- intermetallic La2Ag4Zn3Ga [#115]: r²SCAN energy above hull 77 meV/atom, cohesive energy 2.95 eV/atom, states at Fermi level 0.68 per eV per atom, unenhanced Sommerfeld coefficient 16.1 mJ/(mol K²), density 7.69 g/cm³
- intermetallic Pt2Ni3 [#139]: PBEsol+DMFT electronic heat capacity coefficient γ 41.495 mJ/(mol K²)